Cu2Pt8Sn (C2/m, #12) by r²SCAN => unit cell volume (22 atoms) 331.5 Å³, volume per atom 15.07 Å³
HgZn2Se3 (Cc) by r2SCANh => unit cell volume 591.8 Å³, number of formula units Z 4